Computed values

## non-crystalline 69.5Al2O3–30.5SiO2 (mol%)
r2SCAN+rVV10 results
remark: a learned potential made the glass
average Z*(Al): 2.78 e
average Z*(O): -1.79 e
average Z*(Si): 3.16 e

## non-crystalline 57SnO2–27ZnO–16MgO (mol%)
r2SCAN+rVV10 results
remark: a learned potential made the glass
average Z*(Mg): 2.12 e
average Z*(O): -2.04 e
average Z*(Sn): 3.98 e
average Z*(Zn): 2.18 e

## amorphous Zr60Sr40 oxide
r2SCAN+rVV10 results
remark: a learned potential made the glass
average Z*(O): -2.43 e
average Z*(Sr): 2.54 e
average Z*(Zr): 4.79 e

## non-crystalline Si41H32C27 (ρ = 2.045 g/cm³)
r2SCAN+rVV10 results
remark: a learned potential made the glass; the alloy has partly unmixed
average Z*(C): -2.40 e
average Z*(H): -0.51 e
average Z*(Si): 1.96 e

## amorphous Hf36Si26Nb23Y15 oxide
r2SCAN+rVV10 results
remark: a learned potential made the glass
average Z*(Hf): 4.92 e
average Z*(Nb): 5.45 e
average Z*(O): -2.24 e
average Z*(Si): 3.56 e
average Z*(Y): 3.99 e

## non-crystalline Si33Se67
r2SCAN+rVV10 results
remark: a learned potential made the glass
average Z*(Se): -1.05 e
average Z*(Si): 2.13 e

## non-crystalline B66N26C8 (ρ = 3.087 g/cm³)
r2SCAN+rVV10 results
remark: a learned potential made the glass; the glass is under strong stress
average Z*(B): 1.14 e
average Z*(C): -1.91 e
average Z*(N): -2.30 e

## amorphous Si82Al18 oxynitride with 23% N
r2SCAN+rVV10 results
remark: a learned potential made the glass
average Z*(Al): 2.71 e
average Z*(N): -2.03 e
average Z*(O): -1.73 e
average Z*(Si): 3.16 e

## non-crystalline Ge38Sb6Te29Se27
r2SCAN+rVV10 results
remark: a learned potential made the glass
average Z*(Ge): 2.09 e
average Z*(Sb): 3.40 e
average Z*(Se): -1.96 e
average Z*(Te): -1.64 e

## amorphous Si55B45 oxynitride with 55% N
r2SCAN+rVV10 results
remark: a learned potential made the glass
average Z*(B): 2.04 e
average Z*(N): -2.08 e
average Z*(O): -1.79 e
average Z*(Si): 3.25 e